Within r²SCAN, Cr2TiO5 in C2/c is found to have a largest local moment of 2.31 Bohr magnetons, a saturation magnetic polarisation Js of 0.00 T and a magnetic energy difference ΔE = E_other − EFM (lowest-energy other order) of -36 meV per magnetic atom.
Within r2SCAN+U, hexagonal (H3O)VBr3 in P63 is found to have a largest local moment of 2.57 Bohr magnetons, a saturation magnetic polarisation Js of 0.00 T and a magnetic energy difference ΔE = E_other − EFM (lowest-energy other order) of -65 meV per magnetic atom.